Simulation summary

PET-OMAD-S (machine-learned potential) gives Zr2MoRu in Fm-3m a conventional cell volume of 277.0 Å³ and a number of atoms in the cell of 16.
r²SCAN+D3(BJ)-ATM+SOC gives TiNbMoAl in P4mm a conventional cell volume of 64.99 Å³ and a number of atoms in the cell of 4.
rev-vdW-DF2 predicts that ScTeS2 in P21/m has a conventional cell volume (8 atoms) of 169.0 Å³.
DFT-r2SCAN gives SrCaP2 in P-62m a conventional cell volume of 316.8 Å³, a number of formula units Z of 3 and a volume per atom of 26.40 Å³.
PET-OMAD-S (machine-learned potential) gives W2MoS9 in Cmmm a conventional cell volume (Z = 2) of 647.8 Å³.
r²SCAN+rVV10 gives BaZr2SnO6 in R3m a conventional cell volume (hexagonal axes) of 442.5 Å³ and a number of formula units Z of 3.
DFT-r2SCAN predicts that AgAuCdGeTe4 in I-4 has a conventional cell volume (Z = 2) of 511.5 Å³.
DFT-r2SCAN gives LuAlO3 in R32 a conventional cell volume (hexagonal axes, 30 atoms) of 330.5 Å³ and a volume per atom of 11.02 Å³.
r²SCAN+D3(BJ) gives GeSi4C5 in R3m a conventional cell volume (hexagonal axes) of 316.2 Å³, a number of formula units Z of 3 and a volume per atom of 10.54 Å³.
DFT-PBEsol predicts that InBiTa2O8 in I-4 has a conventional cell volume (Z = 2) of 294.4 Å³.
DFT-HSE06 predicts that Pb6S2TeSe3 in Cm has a conventional cell volume of 701.2 Å³ and a number of formula units Z of 2.
SevenNet-0 (machine-learned potential) predicts that PdPtNi2 in P2/m has a conventional cell volume of 53.99 Å³ and a number of atoms in the cell of 4.
DFT-r2SCAN gives V2TiMoO8 in Cmm2 a conventional cell volume of 248.7 Å³, a number of formula units Z of 2 and a volume per atom of 10.36 Å³.
DFT-HSE06 gives Sr2CaIn2As4 in C2/m a conventional cell volume of 532.2 Å³ and a number of atoms in the cell of 18.
DFT-r2SCAN predicts that LaYIn4 in Amm2 has a conventional cell volume (Z = 2) of 327.1 Å³ and a volume per atom of 27.26 Å³.
GFN1-xTB (tight binding) predicts that Ga7P5As2 in I-4m2 has a conventional cell volume of 640.4 Å³ and a number of atoms in the cell of 28.
DFT-HSE06 predicts that ScHf2Ir3 in P4/mmm has a conventional cell volume (6 atoms) of 102.6 Å³.
DFT-r2SCAN predicts that La3Bi2Te in Immm has a conventional cell volume of 432.6 Å³ and a number of formula units Z of 2.
DFT-PBEsol predicts that Cs2KAsI6 in Fm-3m has a conventional cell volume (40 atoms) of 1819 Å³.
DFT-PBEsol gives CdZnSe2 in P-4m2 a conventional cell volume of 100.7 Å³, a number of formula units Z of 1 and a volume per atom of 25.18 Å³.
DFT-PBEsol predicts that Cd2InSn in P21/m has a conventional cell volume of 192.1 Å³ and a number of atoms in the cell of 8.
DFT-PBEsol gives Pd6ZnBBi in P-6 a conventional cell volume (Z = 1) of 131.9 Å³.
DFT-PBE predicts that Cd4Hg4TeS3Se4 in R3m has a conventional cell volume (hexagonal axes) of 1437 Å³ and a number of atoms in the cell of 48.
r²SCAN+rVV10 predicts that double perovskite Sr2YNbO6 has a conventional cell volume (20 atoms) of 279.4 Å³.
DFT-r2SCAN predicts that MgPd5Sn in P4/mmm has a conventional cell volume of 118.6 Å³, a number of atoms in the cell of 7 and a volume per atom of 16.94 Å³.
DFT-r2SCAN gives Ba2N6IBr in Pm a conventional cell volume of 219.1 Å³ and a number of formula units Z of 1.
DFT-r2SCAN predicts that Hf2NbN3 in P63/mmc has a conventional cell volume (Z = 2) of 135.4 Å³ and a volume per atom of 11.28 Å³.
DFT-PBEsol predicts that In2Al3N5 in R3m has a conventional cell volume (hexagonal axes) of 371.7 Å³ and a number of formula units Z of 3.
DFT-r2SCAN gives RbAuH2 in I4/mcm a conventional cell volume (16 atoms) of 312.3 Å³.
r²SCAN+rVV10 predicts that Y2Ti3MnAl4C2 in Fmmm (remark: not the ground state) has a conventional cell volume (Z = 4) of 802.7 Å³.
r²SCAN+D3(BJ) gives K2CdF2Cl2 in P4/mmm a conventional cell volume of 175.6 Å³, a number of atoms in the cell of 7 and a volume per atom of 25.09 Å³.
GFN1-xTB (tight binding) gives Ti3VC2N2 in R-3m a conventional cell volume (hexagonal axes) of 213.4 Å³ and a number of atoms in the cell of 24.